Computed values

HgCd2S3 in Cmc21, (110) surface, ending in HgCdS2 over Cd2S2, from the bulk band edges by HSE06 => E_vac − E_VBM 6.38 eV
In2Al3P4Sb(11-20) surface in R3m, 8.2 Å thick film by PBEsol => E_vac − E_VBM 5.18 eV
YAgZrS4 in Imma, (110) surface, ending in half a plane of Ag over S, from the bulk band edges by HSE06 => E_vac − E_VBM 5.87 eV
Li3YBi2 in P-3m1, (0001) surface by r2SCAN+rVV10 => E_vac − E_VBM 3.10 eV
Na2Fe2OSe2(100) surface in I4/mmm, 4.0 Å thick film by r²SCAN => E_vac − E_VBM 3.74 eV
FePbO3 in R-3, two-dimensional structure, 2L by r2SCAN+rVV10 => E_vac − E_VBM 4.05 eV
CaAuBiSe3(010) surface in P21/m, 8.1 Å thick film by HSE06 => E_vac − E_VBM 5.47 eV
Sn2PtS4Se2 in Cm, two-dimensional structure, 2L by r2SCAN+D3(BJ) (remark: doubtful) => E_vac − E_VBM 6.30 eV
CaY2S4(001) surface in Pnma, S termination above Y, from the bulk band edges by r²SCAN => E_vac − E_VBM 5.95 eV
scheelite-type LuVO4(112) surface in I41/a, O termination above 2 O, from the bulk band edges by r²SCAN => E_vac − E_VBM 7.74 eV
Cd3BeTe4(210) surface in P-43m, Be (out of CdBe) termination above Te, half a layer of Cd and Te, from the bulk band edges by r2SCAN+rVV10 => E_vac − E_VBM 5.39 eV
MgBe2S3(010) surface in Cc, 5.5 Å thick film by HLE17 => E_vac − E_VBM 7.18 eV
CaAg2Te2(10-11) surface in P-3m1 by r²SCAN => E_vac − E_VBM 4.78 eV
K2NaInSb2 in Cmce, (010) surface, ending in K over Sb, from the bulk band edges by r2SCAN+rVV10 => E_vac − E_VBM 2.56 eV
C5H4N2O5Pb(011) surface in P21/c, HO termination above CN (out of C2H5ON2), CH5ON (out of C2H5ON2) and C, from the bulk band edges by HSE06 => E_vac − E_VBM 6.88 eV
CoSbS in Pbca, (100) surface, ending in SbS over Co, from the bulk band edges by r²SCAN => E_vac − E_VBM 5.04 eV
Nd2Co(SO4)2(TeO3)2(010) surface in P-1, O termination above O and O, from the bulk band edges by r2SCAN+U (remark: 4f levels left out) => E_vac − E_VBM 6.83 eV
BiIn2Se4I in Pnma, (001) surface by r2SCAN+rVV10 => E_vac − E_VBM 5.73 eV
Mo2NF3 in Amm2, (010) surface by r2SCAN+U => E_vac − E_VBM 4.53 eV
GdMoO4(110) surface in I41/amd, 2 O termination above GdMo, from the bulk band edges by r2SCAN+U => E_vac − E_VBM 5.19 eV
SnSi3C2Ge2(11-20) surface in P3m1, 7.2 Å thick film by r²SCAN => E_vac − E_VBM 4.96 eV
Rb5GeP3(100) surface in Pnma, Rb termination above Rb and P, from the bulk band edges by r2SCAN+rVV10 => E_vac − E_VBM 2.46 eV
Ge4SSe2Te in Pm, two-dimensional structure, 3L by r2SCAN+rVV10 (remark: doubtful) => E_vac − E_VBM 4.65 eV
ZnMnAl4Se8(100) surface in P-4, Se termination above Se (out of 3 Se) and ZnAl2, from the bulk band edges by r2SCAN+rVV10 => E_vac − E_VBM 6.95 eV
InAlBP3 in Imm2, (010) surface, 3.7 Å film by HSE06 => E_vac − E_VBM 5.27 eV
C6H8Cl2O4Pb2(011) surface in P21/c, Cl termination above Cl, half a layer of Pb, H, HO, H5O, C, PbH, C3O, C, CO and Cl, from the bulk band edges by r2SCAN+rVV10 => E_vac − E_VBM 7.40 eV
K2AgGaH6(210) surface in Fm-3m by r2SCAN+rVV10 => E_vac − E_VBM 3.38 eV
FeP3O9 in Cc, (010) surface, ending in FeO over O, from the bulk band edges by HSE06 => E_vac − E_VBM 10.41 eV
NiIrF6 in P-31c, (0001) surface, ending in half a plane of Ni over 3 F, from the bulk band edges by HSE06 => E_vac − E_VBM 10.31 eV
C9H11Cd2NO13(010) surface in P-1, half a layer of H2O2 termination above H, from the bulk band edges by r2SCAN+rVV10 => E_vac − E_VBM 7.37 eV
Ba12FeSi3S20(012) surface in Pm, 2 Ba termination above 2 S, Ba2S2, 4 S, 2 Ba, Si2S2 and SiS2, from the bulk band edges by r2SCAN+rVV10 => E_vac − E_VBM 4.22 eV
ZnF2 in Pbcn, (110) surface by r2SCAN+rVV10 => E_vac − E_VBM 8.50 eV